Calculated properties

DFT (r2SCAN) predicts that Cs2Cu3InF12 [No. 12] has a largest spin moment within a sphere of 1.01 μB. r²SCAN+rVV10 with HSE06 band edges gives a LaSe(100) contact to SrS(100) (remark: this method failed a lab check: a barrier's change between two metals on one substrate) an electron barrier of 0.276 eV and a hole barrier of 3.14 eV. DFT (r2SCAN) predicts that CaAgGe [Imm2] has a states at the Fermi level per eV per atom of its element (Ca 3d) of 0.33, a states at the Fermi level per eV per atom of its element (Ag 4d) of 0.031, a states at the Fermi level per eV per atom of its element (Ge 4s) of 0.032 and a states at the Fermi level per eV per atom of its element (Ge 4p) of 0.21. r²SCAN+U gives Ni3Ti3Te2O16 [No. 8] a Curie Weiss temperature of 22 K. hybrid DFT (HSE06) predicts that Ag7NiF12 [R-3] has a calculated gap of one spin of 3.53 eV. DFT (r2SCAN) gives La15Mg4Al [No. 123] a field gradient Vzz (Al) of -0.18 ×10²¹ V/m², a field gradient's asymmetry (Al) of 0.00, a quadrupole coupling size (Al) of 0.651 MHz and a highest NQR line (Al) of 0.195 MHz. DFT (r2SCAN) predicts that CrFe6Ge [No. 123] has a resistivity times mean free path along worst axis of 14.3 ×10⁻¹⁶ Ω m² and a spin polarisation of current of 48 %. DFT (r2SCAN) gives Tl2U3O8(IO3)4 [No. 2] a formation energy of -1.62 eV per atom. r²SCAN+rVV10 with HSE06 band edges predicts that interstitial O in Tl2TeO3 [P21/c] (in the growth that favours it most) (remark: further charges may be stable) has a formation energy with Fermi level at valence band top (charge +2) of 0.07 eV, a formation energy with Fermi level at valence band top (charge 0) of 1.62 eV, a formation energy with Fermi level at valence band top (charge -1) of 2.66 eV and a formation energy with Fermi level at valence band top (charge -2) of 4.38 eV. DFT (r2SCAN) gives BiZnO3 [R3] a hole mass (in the ab plane) of 2.7 m_e and a hole mass (along c) of 2.2 m_e. r²SCAN+rVV10 gives an AgGaTe2(103)/AgInSe2(103) junction, lattice match 3 a work of separation of 1.12 J/m², a shortest distance across of 2.43 Å and an interface dipole of -0.59 eV. PET-OMAD-S (machine-learned potential) gives TaRh2 [No. 65] (+0.8% biaxial strain in the (001) plane) a volume of 14.8 Å³ per atom. hybrid DFT (HSE06) gives a vacancy of Al next to a vacancy of N in wurtzite AlN [P63mc] (remark: v_Al can rearrange into a lower defect) a binding energy (positive if they attract) (Fermi level at the valence band's top) of 1.47 eV, a binding energy (positive if they attract) (Fermi level at mid-gap) of 3.26 eV, a binding energy (positive if they attract) (Fermi level at the conduction band's bottom) of 0.91 eV and a binding energy (positive if they attract) (between neutral defects) of 5.20 eV. hybrid DFT (HSE06) gives TaPd2Al [No. 123] (+2% biaxial strain in the (001) plane) a lowest optical phonon at the zone centre (negative if imaginary) of 115.6 cm⁻¹. HSE06, as a correction to r²SCAN+rVV10 predicts that the KAlTe2 (101) surface [No. 122] (remark: from the mean of two faces 1.4 eV apart; about 0.4 eV more on a face of like energy) has a surface ionisation energy by HSE06 of 5.22 eV and a surface electron affinity by HSE06 at the most stable face of 2.22 eV. DFT (r2SCAN) predicts that Sc6Ru7Al16 [No. 225] has an absorption of a small sphere in water (400 to 700 nm) of 22 μm²/μm³ and an absorption of a small sphere in water (700 to 1350 nm) of 5.2 μm²/μm³.